Crystal	Method	Remark	Result
non-crystalline Al$_{2}$O$_{3}$-SiO$_{2}$-HfO$_{2}$-ZrO$_{2}$ (23.7 mol% SiO$_{2}$, 14.8 mol% HfO$_{2}$ and 13.3 mol% ZrO$_{2}$, balance Al$_{2}$O$_{3}$)	r2SCAN+rVV10	a learned potential made the glass	harmonic heat capacity (500 K) 0.745 J/(g K); harmonic heat capacity (600 K) 0.784 J/(g K)
non-crystalline Sn$_{0.67}$Zn$_{0.33}$O$_{1.67}$	r2SCAN+rVV10	a learned potential made the glass	harmonic heat capacity (100 K) 0.173 J/(g K); harmonic heat capacity (150 K) 0.255 J/(g K); harmonic heat capacity (200 K) 0.318 J/(g K); harmonic heat capacity (250 K) 0.365 J/(g K); harmonic heat capacity (300 K) 0.399 J/(g K); harmonic heat capacity (400 K) 0.443 J/(g K)